Calculated properties

MACE-MPA-0 (machine-learned potential) predicts that Si₄C₃Ge in P4̄3m (+1.5% (001) biaxial strain) has a strain energy of 3.916 meV atom⁻¹ and an average in-plane stress (σ_xx + σ_yy)/2 (tensile > 0) of 3.245 GPa.